{"compound": "LiLuSTe", "space_group": "P3m1, No. 156", "method": "LDA+SOC", "remark": "without LO-TO splitting", "ω_max(Γ) [cm^-1]": 407}
{"compound": "YPtAl5", "space_group": "P4/mmm, No. 123", "method": "DFT-r2SCAN", "rigidity modulus [GPa]": 68.2, "Young's modulus (Y) [GPa]": 167, "Poisson ratio (ν)": 0.23, "calculated density [g/cm3]": 5.45, "bulk modulus B [GPa]": 102, "universal anisotropy index A^U": 0.20}